DFT results

monoclinic HfO2, scandium dopant on a hafnium site complexed with a barium dopant on a hafnium site (Sc_Hf–Ba_Hf) / HSE06 hybrid DFT (remark: the host may rearrange around Ba_Hf–Sc_Hf(-1)) / net spin moment (charge -1) 0 μB